Simulation summary

According to DFT (r2SCAN), NbV5Ru6 (space group Cmmm, No. 65) has a states at the Fermi level of 1.00 per eV per atom.

According to DFT (r2SCAN), Pd2Cu3Ag2 (space group C2/m, No. 12) has a states at the Fermi level of 0.28 per eV per atom.

According to DFT (r2SCAN), YRuIrGa2 (space group I-4m2, No. 119) has a states at the Fermi level of 0.24 per eV per atom.

According to DFT (r2SCAN), Ti5Ta2Nb (space group Fmm2, No. 42) has a states at the Fermi level of 1.20 per eV per atom.

At the DFT (r2SCAN) level, Pt2B (space group P63/mmc, No. 194) shows a states at the Fermi level of 0.60 per eV per atom.

At the DFT (r2SCAN) level, Mg2AgAl3 (space group P63/mmc, No. 194) shows a states at the Fermi level of 0.36 per eV per atom.

According to DFT (r2SCAN), Mg3Bi (space group P63/mmc, No. 194) has a states at the Fermi level of 0.40 per eV per atom.

According to DFT (r2SCAN), CaInGa2 (space group P4/mmm, No. 123) has a states at the Fermi level of 0.38 per eV per atom.

According to DFT (r2SCAN), MgAg3Ga3 (space group R-3, No. 148) has a states at the Fermi level of 0.22 per eV per atom.

According to DFT (r2SCAN), VFe4 (space group P42/m, No. 84) has a states at the Fermi level of 0.37 per eV per atom.

At the DFT (r2SCAN) level, LaRh4As3 (space group P4/mmm, No. 123) shows a states at the Fermi level of 0.46 per eV per atom.

According to DFT (r2SCAN), Ti3CuGa2 (space group Cmmm) has a states at the Fermi level of 0.44 per eV per atom.

According to DFT (r2SCAN), MnNiCuGa (space group F-43m, No. 216) has a states at the Fermi level of 0.37 per eV per atom.

According to DFT (r2SCAN), Zr2ZnGa (space group P4/mmm, No. 123) has a states at the Fermi level of 0.77 per eV per atom.

According to DFT (r2SCAN), Lu3Cu4Ge4 (space group Immm, No. 71) has a states at the Fermi level of 0.18 per eV per atom.

At the DFT (r2SCAN) level, SrCo3P2 (space group C2/m, No. 12) shows a states at the Fermi level of 0.36 per eV per atom.

According to DFT (r2SCAN), Sr12Cu5In (space group Immm, No. 71) has a states at the Fermi level of 0.68 per eV per atom.

According to r²SCAN+rVV10, K3PaPu2Se6 (space group C2/m) has a states at the Fermi level of 0.77 per eV per atom.

According to r²SCAN+rVV10, CsBiN (space group C2/m, No. 12) has a states at the Fermi level of 0.34 per eV per atom.

According to DFT (r2SCAN), BaIrIn5 (space group P4/mmm, No. 123) has a states at the Fermi level of 0.32 per eV per atom.

According to DFT (r2SCAN), Sc4GaS3 (space group I4/mmm, No. 139) has a states at the Fermi level of 0.25 per eV per atom.

At the DFT (r2SCAN) level, YMnS3 (space group Pnma, No. 62) shows a states at the Fermi level of 0.15 per eV per atom.

According to r²SCAN+rVV10, CsCo2Se3 (space group Cmcm) has a states at the Fermi level of 0.19 per eV per atom.

At the DFT (r2SCAN) level, Ba4Mg3Zn (space group P4/mmm) shows a states at the Fermi level of 0.77 per eV per atom.